{"formula": "zinc-blende BeS", "sg": "F-43m", "xc": "DFT-PBEsol", "remark": "without LO-TO splitting", "top zone-centre optical mode [cm⁻¹]": 577}